Simulation summary

formula; space group; theory; result
monoclinic GeSiTi₂; No. 12; MACE-MPA-0 (machine-learned potential); "conventional cell volume 122.8 Å³; number of formula units Z 2"
monoclinic GeSiW; No. 8; r²SCAN; "volume of the conventional unit cell (Z = 6) 256.3 Å³; volume per atom 14.24 Å³"
hexagonal BaPdSb; No. 194; r²SCAN; "volume of the unit cell (Z = 2) 181.1 Å³; volume per atom 30.19 Å³"
orthorhombic Ba₃Cr₂O₉Sb; No. 40; r²SCAN+U; unit cell volume (60 atoms) 799.2 Å³
tetragonal CoGa₈Y₂; No. 123; r²SCAN+SOC; "volume of the unit cell 195.0 Å³; number of atoms in the cell 11"
Sc4AgZn; P4/mmm; r²SCAN+SOC; "volume of the unit cell 128.3 Å³; number of atoms in the cell 6"
Al2PAs; P-4m2; LAK; conventional cell volume (4 atoms) 88.39 Å³
Sc3Cu2Li; P4/mmm; HSE; "volume of the unit cell (Z = 1) 113.4 Å³; volume per atom 18.90 Å³"
rhombohedral B₆P; No. 166; r²SCAN; "cell volume (hexagonal axes, Z = 6) 366.2 Å³; volume per atom 8.720 Å³"
trigonal As₂GeHf₆; No. 143; PET-MAD-S 1.6 (machine-learned potential); "unit cell volume 344.7 Å³; number of atoms in the cell 18"
ferroelectric LiNbO3; R3c; DFT-LDA; volume of the unit cell (hexagonal axes, Z = 6) 307.2 Å³
orthorhombic B₂IrW₂; No. 71; r²SCAN; "conventional cell volume 113.0 Å³; number of formula units Z 2; volume per atom 11.30 Å³"
HfO2; I4/mmm; GGA-PBE; "unit cell volume (Z = 2) 58.86 Å³; volume per atom 9.810 Å³"
orthorhombic Ir₃Zn; No. 59; r²SCAN; unit cell volume (8 atoms) 112.4 Å³
orthorhombic GeNU; No. 63; GGA-PBE; "cell volume V 200.3 Å³; number of formula units Z 4"
SbInO3; Pna21; mBEEF; volume of the unit cell (20 atoms) 279.9 Å³
trigonal Cr₂PtSe₂Te₄; No. 156; rev-vdW-DF2; "unit cell volume 213.9 Å³; number of atoms in the cell 9; volume per atom 23.76 Å³"
orthorhombic AgAl₃Sc₂Se₈; No. 44; HSE; conventional cell volume (28 atoms) 651.4 Å³
hexagonal SeTi₂; No. 194; r²SCAN+SOC; "conventional cell volume 105.3 Å³; number of atoms in the cell 6"
cubic CCe₃Ga; No. 221; r²SCAN; unit-cell volume (Z = 1) 121.7 Å³
tetragonal Ag₂AuPt₃; No. 123; GGA-PBEsol; conventional cell volume (Z = 1) 94.76 Å³
MgCd3Te4; Amm2; DFT-LDA; cell volume (16 atoms) 520.1 Å³
triclinic FeInO₅Pt; No. 2; r²SCAN+U; "cell volume (32 atoms) 399.7 Å³; volume per atom 12.49 Å³"
BeWMoN4; R3m; r²SCAN; "cell volume (hexagonal axes) 191.9 Å³; number of formula units Z 3; volume per atom 9.140 Å³"